First-principles data

Compound; Space group; Functional; Result
AuCu3-type UGe3; -; PBE; "unit cell volume 74.24 Å³; number of atoms in the cell 4; volume per atom 18.56 Å³"
ordered Pd4Sn0.5Ge0.5; No. 12; WC; "unit-cell volume 331.2 Å³; number of atoms in the cell 20; volume per atom 16.56 Å³"